According to r2SCAN+U, Li₄Fe₃CrO₈ [#51] has a unit-cell volume (Z = 2) of 288.6 Å³ and a volume per atom of 9.020 Å³.
According to PET-OMAD-S (machine-learned potential), Cs3RbLi2P2 [Pm] has a unit-cell volume of 263.6 Å³ and a number of formula units Z of 1.
According to r2SCAN+rVV10, Cd(NO₃)Cl [#4] has a unit-cell volume of 178.0 Å³ and a number of atoms in the cell of 12.
According to r²SCAN, Fe8Si7Ge [R3] has a unit-cell volume (hexagonal axes) of 520.6 Å³ and a number of formula units Z of 3.
At the GGA-PBEsol level, VCrGe₂O₈ [#44] shows a unit-cell volume (24 atoms) of 227.7 Å³ and a volume per atom of 9.487 Å³.
According to SevenNet-l3i5 (machine-learned potential), Fe5Sn3 [Cmmm] (remark: doubtful: it relaxed to a cell whose proportions differ from the given one's by over 8%) has a unit-cell volume of 241.5 Å³, a number of formula units Z of 2 and a volume per atom of 15.10 Å³.
At the PET-OMAD-S (machine-learned potential) level, CdZn₅O₆ [#21] shows a unit-cell volume (Z = 2) of 298.3 Å³.
At the r²SCAN level, Na₂Ba₃Sc₂O₅Se₂ [#139] shows a unit-cell volume (28 atoms) of 533.4 Å³.
According to GGA-PBEsol, AgZn₂ScSe₄ [#6] has a unit-cell volume of 195.8 Å³, a number of formula units Z of 1 and a volume per atom of 24.48 Å³.
According to r²SCAN, Sn₃Si [#115] has a unit-cell volume of 124.3 Å³, a number of formula units Z of 1 and a volume per atom of 31.08 Å³.
According to r2SCAN+U, AlGeTaO₆ [#13] has a unit-cell volume of 737.3 Å³ and a number of atoms in the cell of 72.
At the r²SCAN level, ThFe₄Co [#187] shows a unit-cell volume (6 atoms) of 90.96 Å³.
According to GGA-PBE, Ge₂N₂O [#36] has a unit-cell volume (Z = 4) of 285.2 Å³.
At the GGA-PBE level, MnFePtNi9 [P4mm] shows a unit-cell volume (12 atoms) of 139.2 Å³.
According to SevenNet-l3i5 (machine-learned potential), Pb₂Ti₂O₅ [#123] has a unit-cell volume of 130.3 Å³ and a number of formula units Z of 1.
According to r²SCAN, FePd₂ [#139] has a unit-cell volume (Z = 2) of 86.10 Å³.